DFT results

compound  space group  system  method  remark  substitutional energy [eV]
TaPO5  P4/nmm, No. 129  Ge_P, 1-in-8 replacement  MS0  doubtful: it includes the strain energy of another functional's geometry  4.95
V5BGe3  P63/mcm, No. 193  C_B, 1-in-4 replacement  r²SCAN  -  0.37
Rh2BaSb  R-3m, No. 166  Ge_Sb, 1-in-8 replacement  HSE06  -  0.40
β-gallium(III) selenide  -  Nb_Ga (site 2 of 2), 1-in-12 replacement  LDA  doubtful: it includes the strain energy of another functional's geometry  1.70
Cu2AgPt  P4/mmm, No. 123  Ni_Ag, 1-in-8 replacement  HSE06  -  0.67
AuLuSi  P-6m2, No. 187  Ge_Si, 1-in-8 replacement  GGA-PBEsol  -  0.10
Hg5SSeTe3  Cm, No. 8  Cl_Te (site 3 of 3), 1-in-9 replacement  rMS-RPBEl  doubtful: it includes the strain energy of another functional's geometry  -0.15
AuLaAs  P63/mmc, No. 194  Sn_As, 1-in-8 replacement  MACE-MPA-0 (machine-learned potential)  -  0.41
InGa2AlP4  P3m1  Tl substituting for In, 1 in 4  r2SCAN+SOC  -  1.14
InAg6Sb  P4/mmm, No. 123  Au_Ag (next to 8 Ag, 2 In and 2 Sb), 1-in-24 replacement  r²SCAN  -  -0.16
Zn5Mg2S7  R3m, No. 160  Ag_Mg (site 2 of 2), 1-in-6 replacement  PET-OMAD-S+D3(BJ) (machine-learned potential)  -  3.39
In2Al3As4Sb  I-4m2  Te substituting for As (site 2 of 2), 1 in 12  LDA  doubtful: it includes the strain energy of another functional's geometry  0.90
Pt5Se9Te  P1, No. 1  Nb_Pt (site 5 of 5), 1-in-10 replacement  HSE06  doubtful: it includes the strain energy of another functional's geometry  -0.33
Zn2Au2LaBa  P-3m1, No. 164  In_Zn, 1-in-8 replacement  optPBE-vdW  doubtful: it includes the strain energy of another functional's geometry  0.08
CoGdSi3  I4mm, No. 107  Bi_Si (5-fold site), 1-in-15 replacement  SevenNet-0 (machine-learned potential)  -  1.54
ZrY2CaAs4  P2/m, No. 10  La_Ca, 1-in-4 replacement  MACE-MPA-0 (machine-learned potential)  -  -0.84
double perovskite barium lutetium tantalate  -  Y_Ba, 1-in-8 replacement  GGA-PBEsol  -  1.42
Ta2CuS4  P3m1  Br substituting for S (site 4 of 4), 1 in 16  PET-MAD-S 1.6 (machine-learned potential)  doubtful: it includes the strain energy of another functional's geometry  1.39
BaSrPt  F-43m  Al substituting for Pt, 1 in 8  GGA-PBEsol  doubtful  2.25
lead sesquioxide (Pb2O3)  R-3, No. 148  Ge_Pb (6-fold site), 1-in-16 replacement  r2SCAN-L  doubtful: it includes the strain energy of another functional's geometry  -1.88
Pt2MoSi3  Pmc21, No. 26  W_Mo, 1-in-4 replacement  GGA-PBEsol  -  0.53
MoW2NbS8  P1, No. 1  Bi_W (site 1 of 2), 1-in-6 replacement  r2SCAN+rVV10  -  4.85
Ge3N4  P31c  Nb substituting for Ge (site 2 of 2), 1 in 12  r2SCAN+D3(BJ)  -  -0.04
NiZr2Si2  C2/m, No. 12  Sb_Si (4-fold site), 1-in-12 replacement  LDA  doubtful: it includes the strain energy of another functional's geometry  1.23